First-principles data

TaSe2/WSSe monolayer (S side down) junction; r²SCAN+rVV10; work of adhesion W_adh for rigid separation: 0.297 J/m2; interlayer spacing at the contact: 3.36 angstrom; contact work function: 5.59 eV; sheet-induced vacuum level shift: -0.878 eV
TiSe2/WSe2 monolayer junction; r²SCAN+rVV10; work of adhesion W_adh for rigid separation: 0.285 J/m2; interlayer spacing at the contact: 3.457 angstrom; contact work function: 5.517 eV; sheet-induced vacuum level shift: -0.245 eV
ZrSiTe/InSe monolayer junction; r²SCAN+rVV10; work of adhesion W_adh for rigid separation: 0.236 J/m2; interlayer spacing at the contact: 3.558 angstrom; contact work function: 4.917 eV; sheet-induced vacuum level shift: 0.006 eV
As(0001)/WSSe monolayer (S side down) junction; r²SCAN+rVV10; work of adhesion W_adh for rigid separation: 0.268 J/m2; interlayer spacing at the contact: 3.37 angstrom; contact work function: 4.35 eV; sheet-induced vacuum level shift: -0.665 eV
Re(0001)/Sb2Te3 monolayer junction; r²SCAN+rVV10; work of adhesion W_adh for rigid separation: 1.74 J/m2; interlayer spacing at the contact: 2.44 angstrom; contact work function: 4.98 eV; sheet-induced vacuum level shift: -0.665 eV
monolayer BiOBr on Ti(0001); r²SCAN+rVV10 (remark: the sheet didn't stay whole); work of adhesion W_adh for rigid separation: 3.74 J/m2; interlayer spacing at the contact: 2.05 angstrom; contact work function: 4.76 eV; sheet-induced vacuum level shift: 0.266 eV
RuO2(110)/GeS monolayer junction; r²SCAN+rVV10 (remark: the sheet didn't stay whole); work of adhesion W_adh for rigid separation: 1.83 J/m2; interlayer spacing at the contact: 1.61 angstrom; contact work function: 5.48 eV; sheet-induced vacuum level shift: -0.766 eV
Pd(100)/WSe2 monolayer junction; r²SCAN+rVV10; work of adhesion W_adh for rigid separation: 1.28 J/m2; interlayer spacing at the contact: 2.35 angstrom; contact work function: 5.17 eV; sheet-induced vacuum level shift: -0.628 eV
Os(10-10)/HfSe2 monolayer junction; r²SCAN+rVV10; work of adhesion W_adh for rigid separation: 1.31 J/m2; interlayer spacing at the contact: 2.27 angstrom; contact work function: 5.12 eV; sheet-induced vacuum level shift: -0.216 eV
Ti(10-10)/MoTe2 monolayer junction; r²SCAN+rVV10 (remark: the sheet didn't stay whole); work of adhesion W_adh for rigid separation: 2.101 J/m2; interlayer spacing at the contact: 2.153 angstrom; contact work function: 3.968 eV; sheet-induced vacuum level shift: 0.376 eV
NbSe2/α-In2Se3 monolayer (tetrahedral In down) junction; r²SCAN+rVV10; work of adhesion W_adh for rigid separation: 0.252 J/m2; interlayer spacing at the contact: 3.399 angstrom; contact work function: 5.785 eV; sheet-induced vacuum level shift: 0.856 eV